Simulation summary

## Nb6C5H (C2/m, #12)
r2SCAN results
volume of the conventional unit cell (24 atoms): 268.8 Å³

## AcOsO4 (Cmc21)
r2SCAN results
unit-cell volume: 328.3 Å³
number of atoms in the cell: 24

## In4Bi2SeS7 (Cm)
SevenNet-0 (machine-learned potential) results
cell volume: 761.2 Å³
number of formula units Z: 2
volume per atom: 27.19 Å³

## AgAuCl4 (C2/m)
HSE06+D3 results
volume of the conventional unit cell: 334.3 Å³
number of formula units Z: 2
volume per atom: 27.86 Å³

## Ba2SrCu3O6 (C2/m)
HSE06 results
unit cell volume (24 atoms): 347.2 Å³
volume per atom: 14.47 Å³

## CsAg3S2 (C2/m, #12)
r2SCAN results
cell volume (Z = 4): 586.8 Å³

## ScPt3Al2 (P4/mmm, #123)
vdW-DF-C09 results
unit cell volume (6 atoms): 92.31 Å³

## Pd3S (Cmcm, #63)
r2SCAN results
unit cell volume: 252.4 Å³
number of formula units Z: 4
volume per atom: 15.77 Å³

## CoNiCuAl (F-43m, #216)
PBEsol results
remark: not the ground state
cell volume V: 179.4 Å³
number of atoms in the cell: 16
volume per atom: 11.22 Å³

## PtPdSe4 (P21/c, #14)
rev-vdW-DF2 results
volume of the conventional unit cell (12 atoms): 267.4 Å³

## Na2Al2O(BO3)2 (P-31c, #163)
r2SCAN results
unit-cell volume: 306.8 Å³
number of atoms in the cell: 26

## Ti4FeZn (P4/mmm, #123)
r2SCAN+rVV10 results
volume of the unit cell: 89.53 Å³
number of atoms in the cell: 6
volume per atom: 14.92 Å³

## Na3PO4 (I-42m)
r2SCAN results
unit-cell volume: 202.7 Å³
number of atoms in the cell: 16
volume per atom: 12.67 Å³

## TiNb2 (Cmcm)
PET-MAD-S 1.6 (machine-learned potential) results
cell volume: 213.4 Å³
number of atoms in the cell: 12

## SrAg2SiTe4 (I222, #23)
r2SCAN+rVV10 results
unit cell volume (16 atoms): 481.3 Å³

## TbPS (Pnma, #62)
r2SCAN results
unit cell volume (Z = 8): 483.4 Å³

## Ni6PtSb (Fm-3m, #225)
PBEsol results
unit-cell volume (Z = 4): 383.7 Å³
volume per atom: 11.99 Å³

## ferroelectric NaNO2
r2SCANh results
unit cell volume (Z = 2): 103.0 Å³
volume per atom: 12.88 Å³

## Al2SbAs (P-4m2)
optB88-vdW results
unit cell volume (4 atoms): 107.2 Å³
volume per atom: 26.81 Å³

## osbornite (TiN)
PBE results
cell volume V (Z = 4): 76.91 Å³
volume per atom: 9.614 Å³

## Ni2CoSn (Fm-3m, #225)
PBEsol results
conventional cell volume: 201.1 Å³
number of formula units Z: 4

## PbRuS4 (Cmmm)
MACE-MPA-0 (machine-learned potential) results
conventional cell volume: 276.8 Å³
number of atoms in the cell: 12
volume per atom: 23.06 Å³

## GaAlN2 (Cm, #8)
PET-OMat-S+D3(BJ) (machine-learned potential) results
unit-cell volume: 175.2 Å³
number of formula units Z: 4

## Ho3N2 (P-3m1, #164)
r2SCAN+D4 results
unit cell volume: 88.35 Å³
number of atoms in the cell: 5